| Formula | Symmetry | Case | Theory | Remark | Result |
|---|---|---|---|---|---|
| rock-salt NiH | - | - | r2SCAN | - | Bader partial charge averaged over Ni sites 0.25 e; Bader partial charge averaged over H sites -0.25 e |
| O3-NaScO2 | R-3m | - | r2SCAN | - | high-frequency dielectric constant 3.56; lattice contribution to the permittivity ε_latt 11.0; refractive index (RI) 1.89; refractive index anisotropy (Δn) 0.251; reflectance R (hν < E_g) 0.094; α_el 5.11 Å³ per formula unit |
| Mn3Al2Ge | Cmmm | - | LDA (VWN) | - | mean density of states in a window of roughly ±0.2 eV centred on E_F 0.608 states/eV per atom; spin polarization P close to the Fermi level -42.71 %; highest spin magnetic moment among all atomic sites 2.123 μ_B |
| ordered VSnS1.5Se2.5 | - | neutral missing selenium atom (site 1 of 5) in a sheet, 36-atom cell, from the pure elements | N12 | doubtful: it includes the strain energy of another functional's geometry | ΔE_f 0.5 eV |
| Sr3Au2Ga4 | C2/m | - | r2SCAN | - | Sr 4d contribution to N(E_F) in states per eV per Sr atom 0.37; Au 5d contribution to N(E_F) in states per eV per Au atom 0.085; Ga 4s contribution to N(E_F) in states per eV per Ga atom 0.031; Ga 4p contribution to N(E_F) in states per eV per Ga atom 0.60 |
| MnIr8 | I4/mmm | - | MACE-MPA-0 (machine-learned potential) | - | average volume per atom 14 Å^3/atom |
| BiCu2Cl6 | C2 | - | r²SCAN+U+rVV10 | - | minimum Cu–Cl interatomic distance 2.16 Å; minimum Bi–Cl interatomic distance 2.62 Å |
| rock-salt MgSe | Fm-3m | holes | PBEsol on HSE06 bands + SOC | - | phonon cutoff energy 40 meV |
| interface between Al3Sc(111) and rock salt-type HfC(110) | - | - | r²SCAN+rVV10 | - | interfacial spacing d 2.08 Å |
| RuI2Br | Amm2 | 99Ru Mössbauer spectrum | r²SCAN+rVV10 | - | δ(Ru) relative to metallic Ru -0.69 mm/s; quadrupole coupling eQV_zz at the Ru site 1.13 mm/s; EFG tensor eigenvalue V_zz for Ru 14.6 ×10²¹ V/m²; η of the EFG at Ru 0.09 |
| Ba3Ga2Sb4 | C2/m | - | r²SCAN+rVV10 | - | elastic tensor component C44 14.0 GPa; elastic tensor component C55 21.2 GPa; elastic tensor component C66 20.1 GPa; elastic tensor component C15 2.5 GPa; elastic tensor component C25 0.3 GPa; elastic tensor component C35 4.2 GPa |
| InGaZnO4 | P2/m | missing zinc atom neighboring a nitrogen-on-oxygen substitution, an ordered alloy | HSE06 | N_O–v_Zn(+3) can rearrange into a lower defect; the host may rearrange around N_O–v_Zn(+3); N_O–v_Zn(+2) can rearrange into a lower defect; the host may rearrange around N_O–v_Zn(+2); N_O–v_Zn can rearrange into a lower defect | triple donor level (2+/3+) above E_v 1.61 eV; triple donor level (2+/3+) below E_c 1.37 eV |
| SrGaAlSe4 | P4/nbm | at 600 K | r²SCAN+rVV10 | - | phononic part of the thermal conductivity 1.4 W/(m·K); isotopically pure lattice thermal conductivity 1.4 W/(m·K); lattice thermal conductivity including grain-boundary scattering (100 nm grains) 1.2 W/(m·K); lattice thermal diffusivity 0.92 mm²/s; C_V per unit volume 1.54 MJ/(m³ K); C_v-weighted anharmonic phonon linewidth as % of frequency 2.9 |
| AuTi5N4 | P6_3/mmc | - | r2SCAN | - | formation enthalpy -1.6 eV atom⁻¹ |
| CaY2Rh9 | R-3m | - | r2SCAN | - | average atomic basin volume of calcium from Bader analysis 12.7 Å³; average atomic basin volume of yttrium from Bader analysis 14.6 Å³; average atomic basin volume of rhodium from Bader analysis 18.2 Å³ |
| Pd5Al2Si | Pbam | - | r2SCAN | - | EFG tensor eigenvalue V_zz for Al 1.63 ×10²¹ V/m²; η of the EFG at Al 0.16; Al quadrupolar coupling constant C_Q (absolute value) 5.77 MHz; highest zero-field quadrupole resonance frequency of the Al nuclei 1.72 MHz; EFG tensor eigenvalue V_zz for Si 2.73 ×10²¹ V/m²; η of the EFG at Si 0.64 |
| PdSeI2 | P-1 | (100) face, 12.3 Å film | LDA | doubtful: it includes the strain energy of another functional's geometry | surface energy σ 0.5 J m-2 |
| CsScTe2 | R-3m | (10-11) face | r2SCAN | - | surface energy σ 0.3 J m-2 |
| Na3Ca2BiO6 | Fddd | (103) face, top layer O, then Na3Ca2BiO4 | r2SCAN | - | surface relaxation Δz of the outer O atoms (relative to the slab center, outward positive) -0.12 Å |
| CuInGeSe4 | I-4 | - | r²SCAN+rVV10 | - | In quadrupolar coupling constant C_Q (absolute value) 10.5 MHz; highest zero-field quadrupole resonance frequency of the In nuclei 1.75 MHz; EFG tensor eigenvalue V_zz for Ge 0.79 ×10²¹ V/m²; η of the EFG at Ge 0.00; Ge quadrupolar coupling constant C_Q (absolute value) 3.73 MHz; highest zero-field quadrupole resonance frequency of the Ge nuclei 0.621 MHz |
| Sc4N2S3 | C2/m | - | r2SCAN | - | minimum Sc–N interatomic distance 1.98 Å; minimum Sc–S interatomic distance 2.55 Å |
| AuRu2O3F6 | Cm | - | r²SCAN and HSE06 | has imaginary modes | high-frequency dielectric constant 6.94; refractive index (RI) 2.63; refractive index anisotropy (Δn) 1.010; reflectance R (hν < E_g) 0.202; α_el 27.7 Å³ per formula unit; largest ω_LO among the polar modes 915 cm⁻¹ |
| ReNCl | P4/nmm | - | PBEsol | - | calculated energy gap 0.0 eV |
| NaC3H2O3N3·H2O | P-1 | - | r²SCAN+rVV10 | - | elastic tensor component C44 24.1 GPa; elastic tensor component C55 12.3 GPa; elastic tensor component C66 9.9 GPa; elastic tensor component C14 3.5 GPa; elastic tensor component C15 -4.0 GPa; elastic tensor component C16 -0.8 GPa |
| CsRbSnF4 | I4mm | - | r²SCAN+rVV10 | - | hole eff. mass (ab plane) 1.4 mₑ |
| PtGe3S4Se2Te2 | P1 | - | HSE06+D3(BJ) | - | calculated energy gap 0.7 eV |
| Na2CuF4 | P21/c | - | r2SCAN | - | net magnetic moment μ 0.1 Bohr magnetons per atom |
| ordered KTe0.5S1.5 | P2_1/c | at 300 K | r²SCAN+rVV10 | - | median free path ℓ of the phonons that carry heat 12 nm; median group velocity v_g of the heat carriers 1.4 km/s; thermal-conductivity-weighted median phonon lifetime 7.0 ps |
| CrMo2Se4S2 | Pc | - | r²SCAN+rVV10 | - | elastic tensor component C46 -4.0 GPa |
| C8H6N3NaO2 | C2/c | - | r²SCAN+rVV10 | - | hole effective mass along the b axis 6.5 mₑ; m_h* (4° from a) 8.6 mₑ |
| C15 NaPt2 | Fd-3m | - | r2SCAN | - | electron occupation of the 5d subshell per platinum atom 9.0; DOS-weighted average of E − E_F over occupied Pt 5d states -2.83 eV |
| C12H18Co3N4O18 | P-1 | - | r²SCAN+U+rVV10 | - | E_hull 107 meV atom⁻¹; theoretical density 2.32 g/cm3 |